crystal, symmetry, method, result
Ca3 O9 Sr1 Ta2, P3̄m1, HSE06, unit cell volume 225.1 Å³; number of atoms in the cell 15; volume per atom 15.01 Å³
Ge4 Rh1 Sr2 Zn3, P4̄m2, r2SCAN, unit cell volume 198.6 Å³; number of formula units Z 1; volume per atom 19.86 Å³